DFT results

formula	space group	method	result
hexagonal Fe6MnGe6	P6/mmm	r²SCAN	free-carrier plasma energy without interband screening 4.54 eV; smallest eigenvalue of the unscreened plasma frequency tensor 3.55 eV; first (lowest) plasmon energy 18.74 eV; plasmonic quality factor −ε_1/ε_2 at 633 nm 0.10; percentage of solar radiation absorbed by an opaque slab 41 %; luminous transmittance of a 10 nm thick film 25 %
monoclinic Mn2WV6	C2/m	r²SCAN	free-carrier plasma energy without interband screening 5.05 eV; smallest eigenvalue of the unscreened plasma frequency tensor 4.54 eV; first (lowest) plasmon energy 11.14 eV; percentage of solar radiation absorbed by an opaque slab 35 %; luminous transmittance of a 10 nm thick film 14 %; spectral width of the hyperbolic regime 0.00 eV